orthorhombic MnGeO₃ (space group Pbca)
functional: DFT (r2SCAN)
remark: in its own antiferromagnetic order
total spin moment: 0.00 μB/formula unit